Within PBEsol+DMFT at 600 K with a fixed double counting, NbMnBe in P-62m is found to have a smaller of the magnetic-ion shares of the valence and conduction band edge states in DMFT, taken as 0 when no gap exists or a wide band sets it of 0.0 % and an average long-lived magnetic moment of the Mn atoms from DMFT of 1.2 Bohr magnetons.